Simulation summary

compound  space group  functional  remark  m$_e$* [m₀]
BaCu(SeO$_3$)$_2$  C2/c, #15  DFT (r2SCAN)  -  28.00
K3NaPu2O9  P-3m1  DFT (r2SCAN)  -  4.20
elpasolite-type K2NaGaF6  Fm-3m  DFT (r2SCAN)  -  0.56
VCr$_3$Se$_3$S$_3$  P1, #1  r²SCAN+rVV10  not the ground state; doubtful  1.78